Calculations on LaPdBi [F-43m] with r2SCAN and r2SCAN+rVV10 (remark: signs depend on the cell's orientation) yield an ionic Pockels tensor component r<sub>41</sub>^ion of 0.02 pm/V.

With r2SCAN meta-GGA, we obtain for Li3GaSiO5 [Pna21] (remark: signs depend on the cell's orientation) an ionic Pockels tensor component r<sub>33</sub>^ion of 1.34 pm/V, an ionic Pockels tensor component r<sub>42</sub>^ion of -0.47 pm/V, an ionic Pockels tensor component r<sub>23</sub>^ion of -0.28 pm/V, an ionic Pockels tensor component r<sub>51</sub>^ion of -0.35 pm/V and an ionic Pockels tensor component r<sub>13</sub>^ion of -0.20 pm/V.

With r2SCAN and r2SCAN+rVV10, we obtain for BaSe2S [P-421m] (remark: signs depend on the cell's orientation) an ionic Pockels tensor component r<sub>41</sub>^ion of 0.56 pm/V and an ionic Pockels tensor component r<sub>63</sub>^ion of 0.07 pm/V.

With r2SCAN meta-GGA, we obtain for TeOF<sub>2</sub> [P2<sub>1</sub>] (remark: signs depend on the cell's orientation) an ionic Pockels tensor component r<sub>32</sub>^ion of 11.8 pm/V, an ionic Pockels tensor component r<sub>12</sub>^ion of 6.10 pm/V, an ionic Pockels tensor component r<sub>52</sub>^ion of -3.40 pm/V, an ionic Pockels tensor component r<sub>22</sub>^ion of 1.85 pm/V, an ionic Pockels tensor component r<sub>43</sub>^ion of 1.67 pm/V and an ionic Pockels tensor component r<sub>41</sub>^ion of -0.81 pm/V.

With r2SCAN meta-GGA, we obtain for RhSbS [P2<sub>1</sub>3] (remark: signs depend on the cell's orientation) an ionic Pockels tensor component r<sub>41</sub>^ion of 0.23 pm/V.

Calculations on ordered Mg<sub>0.25</sub>Zn<sub>0.75</sub>Te [I-42m] with r2SCAN and r2SCAN+rVV10 (remark: signs depend on the cell's orientation) yield an ionic Pockels tensor component r<sub>63</sub>^ion of 0.11 pm/V and an ionic Pockels tensor component r<sub>41</sub>^ion of 0.06 pm/V.

Calculations on Ag3PtF7 [Cm] with r2SCAN meta-GGA (remark: signs depend on the cell's orientation) yield an ionic Pockels tensor component r<sub>31</sub>^ion of 0.93 pm/V, an ionic Pockels tensor component r<sub>53</sub>^ion of -0.21 pm/V, an ionic Pockels tensor component r<sub>33</sub>^ion of -1.45 pm/V, an ionic Pockels tensor component r<sub>51</sub>^ion of -0.73 pm/V, an ionic Pockels tensor component r<sub>13</sub>^ion of -0.03 pm/V and an ionic Pockels tensor component r<sub>62</sub>^ion of 1.23 pm/V.

Calculations on Al<sub>2</sub>BiAs [I-42d] with r2SCAN and r2SCAN+rVV10 (remark: signs depend on the cell's orientation) yield an ionic Pockels tensor component r<sub>41</sub>^ion of -0.71 pm/V and an ionic Pockels tensor component r<sub>63</sub>^ion of -0.86 pm/V.